Calculated properties

Ba₂Zn₂SnAs₄ (C2/m, #12) by r2SCAN+rVV10 → percentage of solar radiation absorbed by an opaque slab 54 %, luminous transmittance T_lum for a 10 nm thin film 33 %, spectral width of the hyperbolic regime 0.00 eV, average interband contribution to Im(ε) in the 800–2500 nm range 18
FeRu₂O₆ (P4₂/mnm, #136) by r2SCAN+U → percentage of solar radiation absorbed by an opaque slab 63 %, luminous transmittance T_lum for a 10 nm thin film 40 %, spectral width of the hyperbolic regime 0.00 eV, average interband contribution to Im(ε) in the 800–2500 nm range 8.6
Eu₂Sc₂Sn₂O (I4/mmm, #139) by DFT (r2SCAN) → percentage of solar radiation absorbed by an opaque slab 57 %, luminous transmittance T_lum for a 10 nm thin film 35 %, spectral width of the hyperbolic regime 0.00 eV, average interband contribution to Im(ε) in the 800–2500 nm range 18
Cs₂AgInAt₆ (Fm3̄m, #225) by r2SCAN+rVV10 → percentage of solar radiation absorbed by an opaque slab 81 %, luminous transmittance T_lum for a 10 nm thin film 81 %, average interband contribution to Im(ε) in the 800–2500 nm range 3.2
plutonium dihydride (PuH₂) (Fm3̄m, #225) by DFT (r2SCAN) → percentage of solar radiation absorbed by an opaque slab 61 %, luminous transmittance T_lum for a 10 nm thin film 53 %, average interband contribution to Im(ε) in the 800–2500 nm range 13
Ba₅Si₄ (C2/m, #12) by DFT (r2SCAN) → percentage of solar radiation absorbed by an opaque slab 58 %, luminous transmittance T_lum for a 10 nm thin film 35 %, spectral width of the hyperbolic regime 0.00 eV, average interband contribution to Im(ε) in the 800–2500 nm range 15
Cs₄AgAu₃ (Pmm2, #25) by DFT (r2SCAN) → percentage of solar radiation absorbed by an opaque slab 71 %, luminous transmittance T_lum for a 10 nm thin film 52 %, spectral width of the hyperbolic regime 0.00 eV, average interband contribution to Im(ε) in the 800–2500 nm range 5.7
IrVSe₄ (Cm, #8) by r2SCAN+rVV10 → percentage of solar radiation absorbed by an opaque slab 60 %, luminous transmittance T_lum for a 10 nm thin film 31 %, spectral width of the hyperbolic regime 0.00 eV, average interband contribution to Im(ε) in the 800–2500 nm range 9.1
Cu₂HgSnTe₂Se₂ (Fmm2, #42) by r2SCAN+rVV10 → percentage of solar radiation absorbed by an opaque slab 66 %, luminous transmittance T_lum for a 10 nm thin film 47 %, spectral width of the hyperbolic regime 0.00 eV, average interband contribution to Im(ε) in the 800–2500 nm range 7.9
Sr₂AuAs (Amm2, #38) by r2SCAN+rVV10 → percentage of solar radiation absorbed by an opaque slab 63 %, luminous transmittance T_lum for a 10 nm thin film 32 %, spectral width of the hyperbolic regime 0.00 eV, average interband contribution to Im(ε) in the 800–2500 nm range 6.9